Fe2Al in Immm, no. 71; DFT-r2SCAN; energy above hull: 81 meV/atom; cohesive energy: 4.45 eV/atom; states at Fermi level: 0.44 per eV per atom; unenhanced Sommerfeld coefficient: 3.12 mJ/(mol K²); density: 6.17 g/cm³
CuTiF6 in P-1; DFT-r2SCAN; isochoric heat capacity (50 K): 32.8 J/(mol K); isochoric heat capacity (100 K): 81.6 J/(mol K); isochoric heat capacity (200 K): 138.4 J/(mol K); isochoric heat capacity (298 K): 164.8 J/(mol K); isochoric heat capacity (600 K): 188.8 J/(mol K); isochoric heat capacity (1000 K): 196.0 J/(mol K)
IrPdAl4 in C2/m, no. 12; DFT-r2SCAN; energy above hull: 103 meV/atom; cohesive energy: 4.97 eV/atom; states at Fermi level: 0.19 per eV per atom; unenhanced Sommerfeld coefficient: 2.70 mJ/(mol K²); density: 7.85 g/cm³; formation energy with spin-orbit coupling: -0.697 eV/atom
Fe2PdMn2Co4 in C2/m, no. 12; PBEsol+DMFT; electronic heat capacity coefficient γ: 106.65 mJ/(mol K²)
Ba3NbAs4 in Pnma; r2SCAN+rVV10; energy above hull: 25 meV/atom; cohesive energy: 4.37 eV/atom; states at Fermi level: 0.13 per eV per atom; unenhanced Sommerfeld coefficient: 2.48 mJ/(mol K²); density: 5.36 g/cm³
Ti3GeO8 in C222; DFT-PBEsol; mean linear thermal expansion coefficient at 300 K: 4.020 10⁻⁶/K; mean Grüneisen parameter at 300 K: 0.825; heat capacity at constant pressure at 300 K: 220.8 J/(mol K); entropy at 298.15 K: 195.2 J/(mol K)
ZnLaNi2As2 in P-3m1, no. 164, same cell size and shape as MgLaNi2As2; PBEsol+DMFT; electronic heat capacity coefficient γ: 9.804 mJ/(mol K²)
Y8IrCu2 in C2/m, no. 12; DFT-r2SCAN; energy above hull: 35 meV/atom; cohesive energy: 4.62 eV/atom; states at Fermi level: 0.66 per eV per atom; unenhanced Sommerfeld coefficient: 17.1 mJ/(mol K²); density: 6.02 g/cm³; formation energy with spin-orbit coupling: -0.269 eV/atom
3R-AgAlO2; DFT-PBEsol; mean linear thermal expansion coefficient at 300 K: 7.117 10⁻⁶/K; mean Grüneisen parameter at 300 K: 1.286; heat capacity at constant pressure at 300 K: 74.20 J/(mol K); entropy at 298.15 K: 71.16 J/(mol K)
Pt9GaSn2 in P4/mmm, no. 123; DFT-r2SCAN; energy above hull: 0.0 meV/atom; cohesive energy: 5.46 eV/atom; states at Fermi level: 0.41 per eV per atom; unenhanced Sommerfeld coefficient: 11.5 mJ/(mol K²); density: 18.02 g/cm³; formation energy with spin-orbit coupling: -0.385 eV/atom
MnCoB2 in Amm2, no. 38; DFT-r2SCAN; energy above hull: 64 meV/atom; cohesive energy: 5.40 eV/atom; states at Fermi level: 0.40 per eV per atom; unenhanced Sommerfeld coefficient: 3.76 mJ/(mol K²); density: 6.82 g/cm³
Y3Fe2Ga9 in Immm; DFT-r2SCAN; energy above hull: 33 meV/atom; cohesive energy: 3.88 eV/atom; states at Fermi level: 0.31 per eV per atom; unenhanced Sommerfeld coefficient: 10.1 mJ/(mol K²); density: 6.79 g/cm³
Ca3Ge2N2 in P21/m; DFT-r2SCAN; energy above hull: 22 meV/atom; cohesive energy: 4.26 eV/atom; states at Fermi level: 0.13 per eV per atom; unenhanced Sommerfeld coefficient: 2.10 mJ/(mol K²); density: 3.67 g/cm³
rock-salt PbTe in Fm-3m; r2SCAN+rVV10; isochoric heat capacity (50 K): 35.8 J/(mol K); isochoric heat capacity (100 K): 45.6 J/(mol K); isochoric heat capacity (200 K): 48.8 J/(mol K); isochoric heat capacity (298 K): 49.4 J/(mol K); isochoric heat capacity (600 K): 49.8 J/(mol K); isochoric heat capacity (1000 K): 49.8 J/(mol K); vs experimental value: heat capacity = 50.7 J/(mol K)
K2PdO2 in Immm, no. 71; r2SCAN, harmonic; ratio of the lowest phonon gap's upper edge to its lower (1 if there is no gap) by r2SCAN: 1.36; zero-point energy by r2SCAN: 45.2 meV per atom; vibrational entropy at 298 K by r2SCAN: 139.5 J/(mol K)
La4CoBiSb in Amm2, no. 38, ε_[100] = -1.5%, uniaxial; PBEsol+DMFT; electronic heat capacity coefficient γ: 13.272 mJ/(mol K²)
CuPd2F11 in Ibam, no. 72; r2SCAN+rVV10; energy above hull: 137 meV/atom; cohesive energy: 2.97 eV/atom; states at Fermi level: 0.72 per eV per atom; unenhanced Sommerfeld coefficient: 23.9 mJ/(mol K²); density: 3.85 g/cm³
Ba2Au3Bi in Fmmm, no. 69; DFT-r2SCAN; energy above hull: 45 meV/atom; cohesive energy: 3.60 eV/atom; states at Fermi level: 0.31 per eV per atom; unenhanced Sommerfeld coefficient: 4.38 mJ/(mol K²); density: 9.61 g/cm³; formation energy with spin-orbit coupling: -0.817 eV/atom
NiO2F in C222_1, no. 20; PBEsol+DMFT; electronic heat capacity coefficient γ: 30.576 mJ/(mol K²)
NbVAu in P-1, no. 2; DFT-r2SCAN; energy above hull: 87 meV/atom; cohesive energy: 4.92 eV/atom; states at Fermi level: 0.76 per eV per atom; unenhanced Sommerfeld coefficient: 5.40 mJ/(mol K²); density: 11.53 g/cm³; formation energy with spin-orbit coupling: -0.097 eV/atom
FeCu2Ga4 in I4/mmm; PBEsol+DMFT; electronic heat capacity coefficient γ: 12.159 mJ/(mol K²)
Fe3Pd4Au in Pmma; DFT-r2SCAN; energy above hull: 48 meV/atom; cohesive energy: 4.32 eV/atom; states at Fermi level: 0.53 per eV per atom; unenhanced Sommerfeld coefficient: 10.00 mJ/(mol K²); density: 11.38 g/cm³; formation energy with spin-orbit coupling: -0.098 eV/atom
SrAcB12 in Fm-3m; DFT-r2SCAN; energy above hull: 0.0 meV/atom; cohesive energy: 6.26 eV/atom; states at Fermi level: 0.07 per eV per atom; unenhanced Sommerfeld coefficient: 2.2 mJ/(mol K²); density: 5.00 g/cm³; formation energy with spin-orbit coupling: -0.571 eV/atom
Ta2Mo in Cmcm, no. 63; PBEsol+DMFT; electronic heat capacity coefficient γ: 5.979 mJ/(mol K²)
LaPdPt3B in P6/mmm, no. 191; DFT-r2SCAN; energy above hull: 0.0 meV/atom; cohesive energy: 6.08 eV/atom; states at Fermi level: 0.32 per eV per atom; unenhanced Sommerfeld coefficient: 4.50 mJ/(mol K²); density: 13.94 g/cm³; formation energy with spin-orbit coupling: -0.850 eV/atom
CaLu2O4 in Pnma, no. 62; harmonic phonons in HSE06 (as a correction to r2SCAN's); vibrational entropy at 298 K by HSE06: 163.1 J/(mol K); harmonic heat capacity at 298 K by HSE06: 144.2 J/(mol K); ratio of the lowest phonon gap's upper edge to its lower (1 if there is no gap) by HSE06: 1.1; highest phonon at Γ without the LO shift by HSE06: 667 cm⁻¹; most imaginary phonon (negative, or 0 if there is none) by HSE06: 0 cm⁻¹; lowest optical phonon at Γ (negative if imaginary) by HSE06: 33 cm⁻¹
zinc-blende AlAs in F-43m, at 3 GPa; DFT-PBEsol; mean linear thermal expansion coefficient at 300 K: 2.339 10⁻⁶/K; mean Grüneisen parameter at 300 K: 0.362; heat capacity at constant pressure at 300 K: 43.70 J/(mol K); entropy at 298.15 K: 54.74 J/(mol K); vs experimental value: AlAs (F-43m) at ambient pressure: linear thermal expansion coefficient = 5.2 10⁻⁶/K (300 K), Grüneisen parameter = 0.66 (high-temperature value, thermal expansion), heat capacity = 46.8 J/(mol K) (300 K, listed as cv); AlAs (cubic, F-43m) at ambient pressure: standard entropy = 60.2 J/(mol K) (298 K)
Mg2NiIr in Fm-3m, no. 225; DFT-r2SCAN; energy above hull: 62 meV/atom; cohesive energy: 4.05 eV/atom; states at Fermi level: 0.40 per eV per atom; unenhanced Sommerfeld coefficient: 3.80 mJ/(mol K²); density: 8.75 g/cm³; formation energy with spin-orbit coupling: -0.236 eV/atom
Al2GeTe in I-42d, no. 122; a learned potential, harmonic, at constant volume, without any electrons' part, on a structure that the potential relaxed and DFT didn't; harmonic heat capacity at 298 K by a learned potential: 90.0 J/(mol K)
ZrNiRh2 in P4/mmm, no. 123; DFT-r2SCAN; energy above hull: 0.0 meV/atom; cohesive energy: 5.95 eV/atom; states at Fermi level: 0.69 per eV per atom; unenhanced Sommerfeld coefficient: 6.52 mJ/(mol K²); density: 10.17 g/cm³
Rh4Zn3Sn in R-3m, no. 166; DFT-r2SCAN; energy above hull: 0.0 meV/atom; cohesive energy: 4.20 eV/atom; states at Fermi level: 0.30 per eV per atom; unenhanced Sommerfeld coefficient: 5.68 mJ/(mol K²); density: 10.69 g/cm³; formation energy with spin-orbit coupling: -0.521 eV/atom
YFe2Al in Pmma, no. 51; DFT-r2SCAN; energy above hull: 3 meV/atom; cohesive energy: 4.50 eV/atom; states at Fermi level: 0.49 per eV per atom; unenhanced Sommerfeld coefficient: 4.60 mJ/(mol K²); density: 5.45 g/cm³